α-alumina, carbon atom occupying an aluminum lattice site paired with a titanium atom occupying an aluminum lattice site | HSE06 hybrid DFT (remark: C_Al–Ti_Al(0) has rearranged away from the named sites; C_Al–Ti_Al(-1) has rearranged away from the named sites) | transition level above valence band (0/-1) 5.09 eV | transition level below conduction band (0/-1) 3.01 eV
monoclinic YGe [No. 15], neutral germanium on the yttrium site, 32-atom simulation cell | DFT-LDA | density of states within about 0.4 eV of the Fermi level 0.572 states/eV per atom